ZnV2O2F8 (P-1) was studied in r2SCAN+rVV10, where its vibrational contribution to the entropy at 50 K equals 29 J/(mol K), its vibrational contribution to the entropy at 100 K equals 87 J/(mol K), its vibrational contribution to the entropy at 200 K equals 203 J/(mol K), its vibrational contribution to the entropy at 298 K equals 296 J/(mol K), its vibrational contribution to the entropy at 600 K equals 493 J/(mol K) and its vibrational contribution to the entropy at 1000 K equals 650 J/(mol K). Within DFT (r2SCAN), NiTe₂ (No. 205) is found to have a vibrational contribution to the entropy at 50 K of 14.7 J/(mol K), a vibrational contribution to the entropy at 100 K of 45.9 J/(mol K), a vibrational contribution to the entropy at 200 K of 90.9 J/(mol K), a vibrational contribution to the entropy at 298 K of 119.4 J/(mol K), a vibrational contribution to the entropy at 600 K of 171.0 J/(mol K) and a vibrational contribution to the entropy at 1000 K of 208.8 J/(mol K). When NiTe2 (P-3m1) is measured, the standard entropy is 28.76 cal/(mol K) (298 K). Within DFT (r2SCAN), Sr₃Pd₈In (No. 160) is found to have a hull distance of 43 meV/atom, a cohesive energy of 3.98 eV/atom, a DOS(EF) of 0.38 per eV per atom, a γ_bare of 10.7 mJ/(mol K²) and a density of 8.71 g/cm³. AgRh₃Pt₅ (No. 42) was studied in PBEsol+DMFT, where its Sommerfeld coefficient γ equals 58.293 mJ/(mol K²). Within DFT (r2SCAN), Y₃PS₂ (No. 71) is found to have a hull distance of 0.0 meV/atom, a cohesive energy of 5.80 eV/atom, a DOS(EF) of 0.35 per eV per atom, a γ_bare of 4.98 mJ/(mol K²) and a density of 4.61 g/cm³. Within PBEsol+DMFT, V₃IrN (No. 221) is found to have a Sommerfeld coefficient γ of 11.865 mJ/(mol K²). PtSnSe (P213) was studied in DFT (r2SCAN), where its Cv (T = 50 K) equals 23.7 J/(mol K), its Cv (T = 100 K) equals 51.3 J/(mol K), its Cv (T = 200 K) equals 67.5 J/(mol K), its Cv (T = 298 K) equals 71.4 J/(mol K), its Cv (T = 600 K) equals 74.1 J/(mol K) and its Cv (T = 1000 K) equals 74.4 J/(mol K). Within DFT (PBEsol), wolframite InNbO₄ is found to have a wavenumber of the lowest-lying optical phonon at the Brillouin zone centre (negative if imaginary) of 115.9 1/cm, an average linear CTE at 300 K of 4.186 ×10⁻⁶ K⁻¹, a Grüneisen constant γ at 300 K of 0.829, a Cp (300 K) of 115.08 J/(mol K) and a S(298.15 K) of 114.48 J/(mol K).